Simulation summary

hexagonal MoS2(0001)/CaMg2Bi2(0001) stack by r2SCAN+rVV10 => work of separation 0.47 J/m², shortest distance across 2.70 Å
MgGeAs2(100)/ZnO(10-10) stack by r2SCAN+rVV10 => work of separation 1.32 J/m², shortest distance across 1.94 Å, interface dipole 0.650 eV
I-42d CuAlSe2(101) on I-42d CuInS2(101), fit 3 by r2SCAN+rVV10 => work of separation 0.68 J/m², shortest distance across 2.21 Å, interface dipole -0.45 eV
PtSb(10-11)/HfSe3(001) stack by r2SCAN+rVV10 (remark: this method failed a lab check: work of separation) => work of separation 0.80 J/m²
La(111)–TiB(210) (FeB structure) interface by r2SCAN+rVV10 => work of separation 2.76 J/m², work of adhesion (at most twice the metal's surface energy) 1.70 J/m², contact angle 0 degrees, spacing 2.25 Å
Al(100)/HfGe2(010) stack, coincidence cell 4 by r2SCAN+rVV10 => work of separation 2.32 J/m², shortest distance across 2.75 Å, contact potential 0.457 eV
Mg2Si(111)/CaF2(111) stack by r2SCAN+rVV10 => work of separation 0.464 J/m², shortest distance across 2.05 Å, interface dipole 1.15 eV
SnSe(010) (Cmcm)/K2Te(111) stack by r2SCAN+rVV10 => work of separation 0.32 J/m², shortest distance across 3.35 Å, interface dipole 1.26 eV
ScAl3(100)/Mg2SiO4(101) stack by r2SCAN+rVV10 (remark: this method failed a lab check: work of separation) => work of separation 1.40 J/m²
PtSi(100)/Zr5Te4(110) stack by r2SCAN+rVV10 => work of separation 1.48 J/m², shortest distance across 2.58 Å, contact potential 1.52 eV
P63mc CdS(10-10) on Fm-3m PbS(100), fit 3 by r2SCAN+rVV10 => work of separation 0.457 J/m², shortest distance across 2.65 Å, interface dipole 0.836 eV
TaAs(101)/Ti2N(110) stack by r2SCAN+rVV10 => work of separation 3.99 J/m², shortest distance across 2.48 Å, contact potential 2.06 eV
F-43m BN(110) on R-3m B6O(01-12), fit 2 by r2SCAN+rVV10 => work of separation 2.46 J/m², shortest distance across 1.51 Å, interface dipole -0.586 eV
Al(100)/tetragonal ZrO2(100) stack, coincidence cell 4 by r2SCAN+rVV10 (remark: this method failed a lab check: work of separation) => work of separation 1.15 J/m²
CoAl(110)–N-terminated Ta2N(11−21) (ε-Fe2N structure) interface by r2SCAN+rVV10 => work of separation 3.16 J/m², work of adhesion (at most twice the metal's surface energy) 3.16 J/m², contact angle 80 degrees, spacing 1.37 Å
BaMg2P2(0001)/Mg2Ge(111) stack by r2SCAN+rVV10 => work of separation 1.67 J/m², shortest distance across 2.60 Å, interface dipole 0.133 eV
Bi2Al4O9(010)/Bi2Te2S(0001) stack by r2SCAN+rVV10 => work of separation 0.17 J/m², shortest distance across 3.45 Å, interface dipole 0.02 eV
P63/mmc V2AlC(0001) on Fm-3m KBr(100) by r2SCAN+rVV10 (remark: this method failed a lab check: work of separation) => work of separation 0.563 J/m²
MgF2(100)/CsF(100) stack by r2SCAN+rVV10 => work of separation 0.417 J/m², shortest distance across 1.92 Å, interface dipole 2.53 eV
P21/c XeF4(100) on P-3m1 TiS2(0001) by r2SCAN+rVV10 => work of separation 0.18 J/m², shortest distance across 2.99 Å, interface dipole 0.01 eV
LaMg2(110)/RbNdSe2(10-14) stack by r2SCAN+rVV10 (remark: this method failed a lab check: work of separation) => work of separation 0.823 J/m²
Ti2N(111)/cubic CdS(110) stack by r2SCAN+rVV10 (remark: this method failed a lab check: work of separation) => work of separation 2.43 J/m²
La2SiO5(010)/Li2ZrF6(10-11) stack by r2SCAN+rVV10 => work of separation 0.85 J/m², shortest distance across 1.83 Å, interface dipole -0.63 eV
B13C2(0001)/Cu(111) stack by r2SCAN+rVV10 => work of separation 3.15 J/m², shortest distance across 1.97 Å, contact potential 0.163 eV